According to SevenNet-l3i5+D3(BJ) (machine-learned potential), Ge3SnO8 (space group C2/m) has a unit-cell volume of 246.0 Å³ and a number of formula units Z of 2.

At the PBEsol level, PdGeF6 (space group R-3m) (remark: doubtful) shows a unit-cell volume (hexagonal axes, 24 atoms) of 406.2 Å³.

According to PBEsol, the hafnium tantalum titanium silicide HfTa2TiSi4 (space group Pmmm) has a unit-cell volume (8 atoms) of 123.9 Å³.

At the r²SCAN level, the silver hafnium oxide Ag2HfO3 (space group R-3c) shows a unit-cell volume (hexagonal axes, 144 atoms) of 2147 Å³.

At the LAK level, NiTa intermetallic (space group P4/nmm) shows a unit-cell volume (4 atoms) of 59.73 Å³.

At the r²SCAN level, the gadolinium indium sulfide Gd3In5S12 (space group P3m1) shows a unit-cell volume of 520.6 Å³, a number of formula units Z of 1 and a volume per atom of 26.03 Å³.

According to PBEsol, Mo2Co (space group Fm-3m) has a unit-cell volume (12 atoms) of 182.4 Å³.

According to LDA, PdF4 (space group Fdd2) has a unit-cell volume of 454.8 Å³ and a number of atoms in the cell of 40.

At the HSE06 level, the barium calcium selenide BaCa3Se4 (space group P6_3/mmc) shows a unit-cell volume of 455.4 Å³, a number of atoms in the cell of 16 and a volume per atom of 28.46 Å³.

According to mBEEF, V5W4 intermetallic (space group P-3m1) has a unit-cell volume (9 atoms) of 126.3 Å³.

At the MS1 level, the cobalt germanide CoGe (space group Pnma) shows a unit-cell volume of 100.8 Å³ and a number of formula units Z of 4.

According to MACE-MPA-0 (machine-learned potential), NbNiCuAl (space group I-4m2) has a unit-cell volume (8 atoms) of 110.2 Å³.

According to GFN1-xTB (tight binding), PtRu8 (space group I4/mmm) has a unit-cell volume of 261.1 Å³ and a number of atoms in the cell of 18.

According to r²SCAN, Gd2S3-type Y2O3 (space group Pnma) has a unit-cell volume (20 atoms) of 256.0 Å³.

At the SevenNet-l3i5 (machine-learned potential) level, AgIn2 intermetallic (space group P4/mmm) shows a unit-cell volume of 73.33 Å³ and a number of atoms in the cell of 3.

At the LDA level, Al5InN4As2 (space group Cm) shows a unit-cell volume of 342.9 Å³ and a number of atoms in the cell of 24.

According to BEEF-vdW, the strontium bismuth hydride Sr2BiH2 (space group I4/mmm) has a unit-cell volume of 244.4 Å³, a number of formula units Z of 2 and a volume per atom of 24.44 Å³.

At the r²SCAN+rVV10 level, LaCoAgSi2 (space group F222) shows a unit-cell volume (Z = 4) of 359.8 Å³ and a volume per atom of 17.99 Å³.

At the MACE-MPA-0 (machine-learned potential) level, Li7Mg5Ni4Ag2 intermetallic (space group Cm) shows a unit-cell volume (36 atoms) of 556.5 Å³ and a volume per atom of 15.46 Å³.

At the r²SCAN level, Ba2LaTc2O6N (space group I4/mmm) shows a unit-cell volume (Z = 2) of 342.5 Å³.

At the PBEsol level, HfZr3N (space group Pm-3m) shows a unit-cell volume of 91.14 Å³, a number of formula units Z of 1 and a volume per atom of 18.23 Å³.

According to PBEsol, the cadmium mercury zinc selenide CdHgZn4Se6 (space group P3m1) has a unit-cell volume of 291.8 Å³ and a number of atoms in the cell of 12.

According to PBE0, La2ZnSiO6 (space group R-3) has a unit-cell volume (hexagonal axes, Z = 3) of 336.3 Å³ and a volume per atom of 11.21 Å³.

At the PET-OMat-S+D3(BJ) (machine-learned potential) level, the magnesium tungsten oxide MgWO4 (space group C2/c) shows a unit-cell volume of 293.4 Å³ and a number of atoms in the cell of 24.